According to DFT-r2SCAN, TiTaPt2 (Cmmm) (remark: metallic, and in good metals electrons carry most of the heat) has a bulk over shear modulus of 2.08, a longitudinal sound speed of 4.88 km/s, a transverse sound speed of 2.64 km/s, a mean sound speed of 2.95 km/s, a Debye temperature of 350 K and a minimum lattice thermal conductivity of 0.90 W/(m K). At the DFT-r2SCAN level, yttrium pentaborate (P2₁/c, monoclinic) shows a bulk over shear modulus of 1.59, a longitudinal sound speed of 7.08 km/s, a transverse sound speed of 4.14 km/s, a mean sound speed of 4.59 km/s, a Debye temperature of 652 K and a minimum lattice thermal conductivity of 1.9 W/(m K). At the DFT-r2SCAN level, La₃AuIn₃Ge₂ (P-62m, hexagonal) (remark: metallic, and in good metals electrons carry most of the heat) shows a bulk over shear modulus of 2.36, a longitudinal sound speed of 3.65 km/s, a transverse sound speed of 1.90 km/s, a mean sound speed of 2.13 km/s, a Debye temperature of 215 K and a minimum lattice thermal conductivity of 0.48 W/(m K). At the DFT-r2SCAN level, ZrRhPtAu (Pmmm, orthorhombic) (remark: metallic, and in good metals electrons carry most of the heat) shows a bulk over shear modulus of 2.18, a longitudinal sound speed of 4.83 km/s, a transverse sound speed of 2.57 km/s, a mean sound speed of 2.87 km/s, a Debye temperature of 337 K and a minimum lattice thermal conductivity of 0.86 W/(m K). According to r²SCAN+U, MnFeF₄ (P2₁/c, monoclinic) has a bulk over shear modulus of 3.23, a longitudinal sound speed of 5.91 km/s, a transverse sound speed of 2.77 km/s, a mean sound speed of 3.12 km/s, a Debye temperature of 397 K and a minimum lattice thermal conductivity of 1.2 W/(m K). At the r²SCAN+rVV10 level, LiEuBi (Pnma) shows a bulk over shear modulus of 1.22, a longitudinal sound speed of 3.12 km/s, a transverse sound speed of 1.96 km/s, a mean sound speed of 2.16 km/s, a Debye temperature of 214 K and a minimum lattice thermal conductivity of 0.43 W/(m K). At the DFT-r2SCAN level, Sc6PdP2Se3 (C2/m) (remark: metallic, and in good metals electrons carry most of the heat) shows a bulk over shear modulus of 1.84, a longitudinal sound speed of 5.75 km/s, a transverse sound speed of 3.23 km/s, a mean sound speed of 3.59 km/s, a Debye temperature of 395 K and a minimum lattice thermal conductivity of 0.93 W/(m K). At the DFT-r2SCAN level, FeIr (C2/m, monoclinic) (remark: metallic, and in good metals electrons carry most of the heat) shows a bulk over shear modulus of 2.24, a longitudinal sound speed of 4.99 km/s, a transverse sound speed of 2.64 km/s, a mean sound speed of 2.95 km/s, a Debye temperature of 371 K and a minimum lattice thermal conductivity of 1.0 W/(m K). At the DFT-r2SCAN level, Fe₂Pd₅Au₂ (C2/m, monoclinic) (remark: metallic, and in good metals electrons carry most of the heat) shows a bulk over shear modulus of 3.46, a longitudinal sound speed of 4.31 km/s, a transverse sound speed of 1.97 km/s, a mean sound speed of 2.22 km/s, a Debye temperature of 268 K and a minimum lattice thermal conductivity of 0.75 W/(m K). At the r²SCAN+U level, Bi₄Al₇CrO₁₈ (P2, monoclinic) shows a bulk over shear modulus of 1.58, a longitudinal sound speed of 5.94 km/s, a transverse sound speed of 3.48 km/s, a mean sound speed of 3.85 km/s, a Debye temperature of 500 K and a minimum lattice thermal conductivity of 1.4 W/(m K). According to DFT-r2SCAN, La₃Zr₂TaN₆ (C2/m, monoclinic) (remark: metallic, and in good metals electrons carry most of the heat) has a bulk over shear modulus of 1.60, a longitudinal sound speed of 6.56 km/s, a transverse sound speed of 3.83 km/s, a mean sound speed of 4.25 km/s, a Debye temperature of 523 K and a minimum lattice thermal conductivity of 1.4 W/(m K). At the DFT-r2SCAN level, CaAu3Al7 (R-3c) (remark: metallic, and in good metals electrons carry most of the heat) shows a bulk over shear modulus of 2.07, a longitudinal sound speed of 4.93 km/s, a transverse sound speed of 2.67 km/s, a mean sound speed of 2.98 km/s, a Debye temperature of 338 K and a minimum lattice thermal conductivity of 0.83 W/(m K). At the DFT-r2SCAN level, TiCoNiRh (Pmmm) (remark: metallic, and in good metals electrons carry most of the heat) shows a bulk over shear modulus of 2.01, a longitudinal sound speed of 6.18 km/s, a transverse sound speed of 3.38 km/s, a mean sound speed of 3.77 km/s, a Debye temperature of 483 K and a minimum lattice thermal conductivity of 1.3 W/(m K). At the DFT-r2SCAN level, AlBC (P-6m2, hexagonal) (remark: metallic, and in good metals electrons carry most of the heat) shows a bulk over shear modulus of 1.04, a longitudinal sound speed of 12.1 km/s, a transverse sound speed of 7.82 km/s, a mean sound speed of 8.58 km/s, a Debye temperature of 1203 K and a minimum lattice thermal conductivity of 3.4 W/(m K). At the DFT-r2SCAN level, K₃NaV₂O₇ (C2/m, monoclinic) shows a bulk over shear modulus of 1.77, a longitudinal sound speed of 4.93 km/s, a transverse sound speed of 2.80 km/s, a mean sound speed of 3.11 km/s, a Debye temperature of 368 K and a minimum lattice thermal conductivity of 0.92 W/(m K). At the r²SCAN+rVV10 level, C15H14CoN2O4 (P-1) shows a bulk over shear modulus of 2.12, a longitudinal sound speed of 4.52 km/s, a transverse sound speed of 2.43 km/s, a mean sound speed of 2.72 km/s, a Debye temperature of 383 K and a minimum lattice thermal conductivity of 1.2 W/(m K). According to DFT-r2SCAN, LaPd₅In₂ (Immm, orthorhombic) (remark: metallic, and in good metals electrons carry most of the heat) has a bulk over shear modulus of 6.66, a longitudinal sound speed of 3.72 km/s, a transverse sound speed of 1.32 km/s, a mean sound speed of 1.50 km/s, a Debye temperature of 165 K and a minimum lattice thermal conductivity of 0.49 W/(m K). According to DFT-r2SCAN, ZrGe₂O₆ (C2/c, monoclinic) has a bulk over shear modulus of 1.85, a longitudinal sound speed of 5.84 km/s, a transverse sound speed of 3.27 km/s, a mean sound speed of 3.64 km/s, a Debye temperature of 448 K and a minimum lattice thermal conductivity of 1.2 W/(m K). According to DFT-r2SCAN, Sr₃Mg₃Zn₈ (Immm, orthorhombic) (remark: metallic, and in good metals electrons carry most of the heat) has a bulk over shear modulus of 1.81, a longitudinal sound speed of 4.11 km/s, a transverse sound speed of 2.32 km/s, a mean sound speed of 2.58 km/s, a Debye temperature of 275 K and a minimum lattice thermal conductivity of 0.62 W/(m K). According to r²SCAN+U, MnNb₄O₁₂ (P1, triclinic) has a bulk over shear modulus of 1.55, a longitudinal sound speed of 5.87 km/s, a transverse sound speed of 3.45 km/s, a mean sound speed of 3.83 km/s, a Debye temperature of 491 K and a minimum lattice thermal conductivity of 1.3 W/(m K). At the DFT-r2SCAN level, Y₄Cu₃In (Pmm2, orthorhombic) (remark: metallic, and in good metals electrons carry most of the heat) shows a bulk over shear modulus of 3.51, a longitudinal sound speed of 3.97 km/s, a transverse sound speed of 1.81 km/s, a mean sound speed of 2.04 km/s, a Debye temperature of 213 K and a minimum lattice thermal conductivity of 0.52 W/(m K). According to DFT-r2SCAN, CaRh6Ge4 (P-6m2) (remark: metallic, and in good metals electrons carry most of the heat) has a bulk over shear modulus of 2.38, a longitudinal sound speed of 5.57 km/s, a transverse sound speed of 2.89 km/s, a mean sound speed of 3.23 km/s, a Debye temperature of 387 K and a minimum lattice thermal conductivity of 1.0 W/(m K). According to r²SCAN+rVV10, Ca₄Bi₂O (P2₁/m, monoclinic) has a bulk over shear modulus of 1.59, a longitudinal sound speed of 3.54 km/s, a transverse sound speed of 2.07 km/s, a mean sound speed of 2.29 km/s, a Debye temperature of 223 K and a minimum lattice thermal conductivity of 0.46 W/(m K). At the DFT-r2SCAN level, Sr₄Rh₂Zn₃ (C2/m, monoclinic) (remark: metallic, and in good metals electrons carry most of the heat) shows a bulk over shear modulus of 1.96, a longitudinal sound speed of 3.32 km/s, a transverse sound speed of 1.83 km/s, a mean sound speed of 2.04 km/s, a Debye temperature of 203 K and a minimum lattice thermal conductivity of 0.43 W/(m K).